First-principles data

compound & symmetry & case & method & thermoelectric power (TEP) at room temperature with doping of 1e+18 per cubic centimetre [μV/K] & thermoelectric power (TEP) at room temperature with doping of 1e+19 per cubic centimetre [μV/K] & thermoelectric power (TEP) at room temperature with doping of 1e+20 per cubic centimetre [μV/K] & thermoelectric power (TEP) at room temperature with doping of 1e+21 per cubic centimetre [μV/K] \\
\hline
Zn$_{2}$Ti$_{3}$O$_{8}$ & C2/m & holes & HSE06 with spin–orbit coupling & 673 & 475 & 284 & 129 \\